Calculated properties

r2SCAN run on BiCdBaH in P3m1, no. 156 finished: conventional cell volume (4 atoms) = 109.2 Å³
HSE06 run on Mg2SrSb2O8 in P-3, no. 147 finished: unit cell volume (13 atoms) = 225.6 Å³, volume per atom = 17.36 Å³
SCAN+rVV10 run on Pt3ZrSe6Te2 in P3m1, no. 156 finished: unit cell volume = 278.1 Å³, number of formula units Z = 1
PET-OMAD-S+D3(BJ) (machine-learned potential) run on Al7As6Sb in R3m, no. 160 finished: unit-cell volume (hexagonal axes) = 966.5 Å³, number of atoms in the cell = 42
PBE run on BiScO3 in I4/mcm, no. 140 finished: cell volume (Z = 4) = 311.1 Å³
r2SCAN run on PtNiFe in Cmcm, no. 63 finished: unit cell volume (Z = 4) = 153.8 Å³
rigid-ion Morse (force field) run on cubic spinel Zn2GeO4 in Fd-3m, no. 227 finished: unit cell volume = 562.4 Å³, number of atoms in the cell = 56
r2SCAN run on SnAgF6 in P-1, no. 2 finished: unit cell volume (Z = 1) = 117.2 Å³, volume per atom = 14.65 Å³
PBE run on NiFeMn2P2 in Pmc2_1, no. 26 finished: conventional cell volume = 136.9 Å³, number of atoms in the cell = 12
PET-OMAD-S (machine-learned potential) run on Ru5Pt4 in I4/mmm finished: unit cell volume = 252.7 Å³, number of atoms in the cell = 18
PET-MAD-S 1.6 (machine-learned potential) run on Cu5Lu in F-43m, no. 216 finished: conventional cell volume = 328.2 Å³, number of formula units Z = 4, volume per atom = 13.68 Å³
optB88-vdW run on Mg2SiSe4 in Fd-3m, no. 227 finished: conventional cell volume (56 atoms) = 1288 Å³, volume per atom = 23.00 Å³
PBEsol run on Zn4CdS5 in R3m, no. 160 finished: volume of the conventional unit cell (hexagonal axes) = 606.2 Å³, number of atoms in the cell = 30
r2SCAN+D3(BJ) run on Ga3BN2P2 in P3m1, no. 156 finished: unit cell volume (8 atoms) = 107.7 Å³
PBEsol run on Ti2ZrN3 in I4/mmm, no. 139 finished: unit cell volume (12 atoms) = 123.2 Å³
PET-MAD-S 1.6 (machine-learned potential) run on Sr2In in I4/mmm finished: unit cell volume (Z = 2) = 246.6 Å³
PBEsol run on Rh2NiIn3 in P-3m1 finished: volume of the conventional unit cell = 190.5 Å³, number of formula units Z = 2
PBEsol run on PbInNa2 in F-43m, no. 216 finished: cell volume = 428.3 Å³, number of formula units Z = 4
SCAN run on MnTbO3 in Pnma, no. 62 finished: conventional cell volume (Z = 4) = 225.0 Å³
PET-MAD-S 1.6 (machine-learned potential) run on Ga5Mo2 in P4/mbm, no. 127 finished: volume of the unit cell (Z = 2) = 218.6 Å³, volume per atom = 15.61 Å³
r2SCAN run on ZnZr2 in I4/mcm, no. 140 finished: cell volume = 239.8 Å³, number of formula units Z = 4, volume per atom = 19.98 Å³
PET-OMAD-S (machine-learned potential) run on CsRb3Pd2C4 in Cm finished: volume of the conventional unit cell = 527.9 Å³, number of formula units Z = 2
r2SCAN run on Al2LuLi in Fm-3m, no. 225 finished: unit cell volume = 305.0 Å³, number of atoms in the cell = 16
PBEsol run on Ca4CI4 in I4/mmm, no. 139 finished: unit cell volume (Z = 2) = 510.7 Å³
r2SCAN+rVV10 run on Bi2SnBa5 in Pnma, no. 62 finished: cell volume V (Z = 4) = 1403 Å³
PBEsol run on orthorhombic MgGeN2 in Pna21 finished: conventional cell volume (Z = 4) = 188.7 Å³
r2SCAN run on TcLiB4 in Immm, no. 71 finished: conventional cell volume (12 atoms) = 97.20 Å³, volume per atom = 8.100 Å³
PET-OMAD-S (machine-learned potential) run on GaTa3C2 in P6_3/mmc, no. 194 finished: conventional cell volume (Z = 2) = 155.7 Å³, volume per atom = 12.98 Å³
LDA run on Zr2S in P-3m1, no. 164 finished: unit cell volume = 57.84 Å³, number of atoms in the cell = 3
rigid-ion Morse (force field) run on SnSiO4 in P2, no. 3 finished: unit cell volume (18 atoms) = 265.7 Å³, volume per atom = 14.76 Å³
PBEsol run on SnSc3Zr3Mg in Pm, no. 6 finished: unit-cell volume = 175.3 Å³, number of formula units Z = 1
AM05 run on Al4InSbAs4 in Imm2, no. 44 finished: conventional cell volume = 504.7 Å³, number of atoms in the cell = 20